crystal, symmetry, functional, unit-cell volume [Å³], number of formula units Z, volume per atom [Å³]
Sn2N, I41/amd, PBE+D3(BJ), 225.3, 4, 18.78